Calculated properties

Compound, Symmetry, Case, Theory, Frequency of the lowest Γ-point optical mode (negative values denote imaginary frequencies) [1/cm]
Ta2TiCo9, No. 164, -1.5% (0001) biaxial strain, EAM (force field), 88.90
InGa2AlAs4, I-4, -, PBEsol, 67.41
GeSn2Se2Te, No. 156, -, PET-OMAD-S (machine-learned potential), 48.63
KMnF2Cl2, No. 123, -, MACE-MPA-0 (machine-learned potential), 84.13
AcCuTeO6, No. 149, +2.4% [11-20]/[0001] shear strain, HSE06, 91.82
NaLi2YP2, P-3m1, -, MACE-MPA-0 (machine-learned potential), 134.2
In3GaSe2S2, No. 8, under 3 GPa, PET-OMAD-S+D3(BJ) (machine-learned potential), 48.03
Zn2C, No. 164, -, LDA, 164.0